First-principles data

tetragonal SrMgAg5 (space group I-4m2) / PET-OMat-S (machine-learned potential) / unit cell volume: 298.4 Å³ / number of atoms in the cell: 14 / volume per atom: 21.32 Å³
monoclinic YScTaNbO8 (space group P2) / GGA-PBEsol / unit cell volume: 143.5 Å³ / number of atoms in the cell: 12
triclinic Hg3TeI2 (space group P1) / rev-vdW-DF2 / unit cell volume: 215.2 Å³ / number of atoms in the cell: 6
orthorhombic Ti3TeSe (space group Cmcm) / rev-vdW-DF2 / unit cell volume: 409.5 Å³ / number of atoms in the cell: 20
rhombohedral ordered GaP0.2As0.2Sb0.6 (space group R3m) / PET-OMat-S (machine-learned potential) / unit cell volume (hexagonal axes): 807.0 Å³ / number of atoms in the cell: 30
trigonal La2U2O9 (space group P-3m1) / GGA-PBEsol / unit cell volume: 177.6 Å³ / number of formula units Z: 1
triclinic C6H16Ga2Cl4N2 (space group P-1) / r²SCAN+D3(BJ) / unit cell volume: 338.7 Å³ / number of atoms in the cell: 30
rhombohedral SnGe5Si2 (space group R3m) / GGA-PBE / unit cell volume (hexagonal axes): 584.2 Å³ / number of formula units Z: 3
HfSeH2 (space group R3m) / r²SCAN / unit cell volume (hexagonal axes): 143.6 Å³ / number of atoms in the cell: 12
cubic CsTaF3 (space group Pm-3m) / HISS / unit cell volume: 81.91 Å³ / number of formula units Z: 1
tetragonal RuPdSn8 (space group I-4c2) / SevenNet-0 (machine-learned potential) / unit cell volume: 965.9 Å³ / number of atoms in the cell: 40
triclinic CuFeICl3 (space group P1) / r²SCAN+U+rVV10 / unit cell volume (6 atoms): 162.1 Å³
PbSnSTe (space group P21/m) / PBE0-1/3+SOC / unit cell volume: 244.0 Å³ / number of formula units Z: 2 / volume per atom: 30.50 Å³
Ra5GeBr5 (space group C2/m) / r²SCAN+rVV10 / unit cell volume (22 atoms): 967.8 Å³
orthorhombic HfZrCu2Ga2 (space group Pmc2_1) / r²SCAN / unit cell volume: 193.4 Å³ / number of formula units Z: 2
orthorhombic In2AlP2Sb (space group Imm2) / GGA-PBEsol / unit cell volume: 317.0 Å³ / number of formula units Z: 2 / volume per atom: 26.42 Å³